Simulation summary

Formula & Space group & System & Functional & Remark & Result \\
\hline
InPt4Sr & F-43m & - & r2SCAN & - & compression modulus 147 GPa \\
Cd4CsFe5S12 & P1 & - & r2SCAN & - & compression modulus 31 GPa \\
Sc6Te2S & C2/m & - & r2SCAN & - & superconducting energy gap 0.025 meV; London penetration depth λL 100 nm; coherence length 1500 nm; electronic specific heat coefficient γ including electron-phonon enhancement 20 mJ/(K² mol of formula units); DOS at EF summed over both spin channels 0.70 per eV per atom; Drude plasma frequency 2.3 eV \\
P6_3/mmc tantalum disulfide (0001) deposited on R-3m sodium bifluoride (01-12) & - & - & r2SCAN+rVV10 & this method failed a lab check: work of separation & separation work 0.201 J/m^2 \\
ClO3ScSr2 & P4/nmm & - & r2SCAN+rVV10 & - & theoretical density 4.35 g/cm3; signed distance to the hull of all other phases (positive above) -26 meV/atom; cohesion energy 5.96 eV/atom \\
Fm-3m actinium dihydride (111) deposited on P-3m1 hafnium diselenide (0001) & - & - & r2SCAN+rVV10 & this method failed a lab check: work of separation & separation work 1.25 J/m^2 \\
SSeSn & Pc & superlattice with 2/2 periodicity & HSE06 & - & theoretical density 4.012 g/cm3; mean distance to the closest neighbouring atom 2.448 angstrom; cell parameter a 6.657 angstrom; length of lattice vector b 8.693 angstrom; unit-cell edge length c 6.640 angstrom; interaxial angle β in the conventional cell 98.15 degrees \\
AlCrLa2O6 & P4/mmm & - & r2SCAN & not the ground state & volume per atom 11.3 Å³ per atom \\
Fe2GaRu & P4/mmm & - & r2SCAN & - & L* value 82; a* -1; color parameter b* 6; chroma in the CIE L*a*b* colour space 7 \\
C6H6Cl2N4O2 & P-1 & - & r2SCAN+rVV10 & - & formation energy relative to the convex hull 253 meV/atom; cohesion energy 4.68 eV/atom; theoretical density 1.73 g/cm3 \\
NbO24P6W3 & P1 & - & r2SCAN+U & - & effective hole mass along a direction 17 degrees from the crystallographic b axis 19 m_e; hole mass 18° off the ab-plane normal 27 m_e \\
O6SbTiY & P312 & - & Boltzmann equation in r2SCAN & - & fraction of the phonon thermal conductivity carried by interband tunneling at room temperature (r2SCAN BTE) 3.00 %; ratio of maximum to minimum directional lattice thermal conductivity at room temperature from the Boltzmann transport equation with the r2SCAN functional 1.27; smallest principal value of the lattice thermal conductivity tensor at room temperature from the Boltzmann transport equation with r²SCAN 7.43 W/mK; mean ratio of phonon line width to phonon frequency at room temperature (DFT-BTE, r2SCAN) 1.70 %; average lattice thermal conductivity at room temperature (r2SCAN) 8.76 W/mK \\
BiGeSeTe2 & C2 & +1% (001) biaxial strain & DD-r2SCANH & - & calculated direct gap Eg,dir 0.753 eV \\
InNaPo2 & I4/mcm & - & r2SCAN+rVV10 & - & formation energy relative to the convex hull 0.0 meV/atom; cohesion energy 2.73 eV/atom; theoretical density 7.00 g/cm3; formation energy E_f calculated with spin–orbit coupling (SOC) -0.494 eV/atom \\
CPRu2Tb & Cmcm & - & r2SCAN & - & ρa(300 K) 38 μΩ·cm; electrical resistivity along the b axis at room temperature 44 μΩ·cm; c-axis resistivity at room temperature 20 μΩ·cm \\
N2O3Zr3 & Cmcm & nitrogen vacancy & r2SCAN with HSE06 band edges & - & no. of unpaired electrons for defect charge +3 0.00; no. of unpaired electrons for defect charge +2 1; no. of unpaired electrons for defect charge +1 0.00 \\
Cm3Re2O10 & C2/m & - & r2SCAN & - & number of electrons in occupied 2p states per O atom 4.8; mean energy of the filled oxygen 2p states measured from the valence band edge -4.26 eV \\
amorphous C38H31Si31 (density 2.325 g/cm³) & - & - & r2SCAN+rVV10 & a learned potential made the glass & minimum thermal conductivity κ_min at room temperature from the Cahill model 1.7 W/mK; Cahill-Pohl minimum thermal conductivity at high temperature 2.6 W/mK; longitudinal sound velocity vl 9.45 km s⁻¹; transverse speed of sound 5.84 km s⁻¹ \\
AlLa3S7Zn & P6_3 & silicon-on-aluminum substitution, defect formation energy minimized over growth conditions & r2SCAN with HSE06 band edges & - & defect formation energy of the +1 charge state for EF at the valence band edge -1.80 eV; defect formation energy of the -1 charge state for EF at the valence band edge 3.71 eV \\
Ba2CuO2Se & P4/mmm & - & r2SCAN & - & d ln M/d ln V -0.81; bulk modulus of elasticity 67.0 GPa \\
CdMgPbTe4Zn & P2/m & lattice fixed to that of MgPbCdSnTe4 & r2SCAN & - & mean distance to the closest neighbouring atom 2.953 angstrom; mean distance between the zinc site and the 6 closest atoms 3.096 angstrom \\
Ba3CaO6Pd(02-21) surface & R-3c & outermost layer O, subsurface BaCa and, on the other side, outermost layer O, subsurface O and Ba & r2SCAN & - & averaged surface energy E_surf 1.21 J/m^2; offset of occupied surface levels above the VB edge 0.50 eV; surface LUMO depth below the bulk conduction band minimum 0.83 eV; mean surface stress (fxx + fyy)/2 (tension positive) 0.4 N/m \\
V2AlC MAX phase & P63/mmc & - & r2SCAN & - & volume per atom 11.8 Å³ per atom \\
cubic O3SrV(001) surface & Pm-3m & slab: large & r2SCAN & - & E_ads of CO (r2SCAN) -0.86 eV \\
MoSeS & P-3m1 & at 300 K & r2SCAN+rVV10 & - & cubic-to-harmonic force ratio in percent at classical thermal displacements 11; percentage contribution of four-phonon processes to the scattering of heat-carrying phonons 2; wave-like tunneling share of κL in percent 0.00 \\
P4Sr5 & Cmce & valence-band holes & r2SCAN + spin-orbit coupling & The undoped crystal's own electrons and holes change the coefficient by 10 μV/K or more up to 10¹⁸ per cm³ at 900 K, and the second set's often at heavier doping and lower temperature too. Those values hang on the gap, and on giving electrons and holes the same relaxation time. r2SCAN usually makes a gap too narrow. HSE06 gives these bands a gap of 1.49 eV & Seebeck coefficient at room temperature and a carrier concentration of 1e+18 cm⁻³ 537 μV K⁻¹; Seebeck coefficient at room temperature and a carrier concentration of 1e+19 cm⁻³ 340 μV K⁻¹; Seebeck coefficient at room temperature and a carrier concentration of 1e+20 cm⁻³ 151 μV K⁻¹; Seebeck coefficient at room temperature and a carrier concentration of 1e+21 cm⁻³ 21 μV K⁻¹ \\
AlCo9 & P4/m & - & r2SCAN & - & theoretical density 8.29 g/cm3; cohesion energy 4.70 eV/atom; density of states at the Fermi energy 0.86 per eV per atom \\
BaF5IPb2(100) surface & P4/nmm & 6.0 Å thick layer & PET-OMat-S+D3(BJ) (machine-learned potential) & - & surface energy 0.56 J/m^2 \\
CZn4 & Pm-3m & - & r2SCAN & - & E_form 0.60 eV/atom \\
NiRhV2 & I4/mmm & - & r2SCAN & - & calculated bandgap energy 0.00 eV \\
AlGa4PSb4 & R3m & - & PBEsol & - & volume per atom 26.9 Å³ per atom \\
C3Nb2Ta3Ti & P3m1 & neutral titanium vacancy, 36-atom host supercell & HISS & - & DOS near EF (about ±0.4 eV) 0.275 states/eV per atom \\